Computed values

| crystal | space group | theory | electron DOS mass [mₑ] | valence-band DOS effective mass [mₑ] | minimum interband spacing to the next-higher band over near-edge electron states [eV] | effective electron mass m_n* in the direction of lowest mass [mₑ] | largest principal value of the conduction-band effective mass tensor [mₑ] | energy separation between the CBM and the opposite-spin conduction band edge [eV] |
|---|---|---|---|---|---|---|---|---|
| K3VSe4 | I-42m | r²SCAN | 3.44 | 22.30 | 0.01 | 2.32 | 6.50 | 0.00 |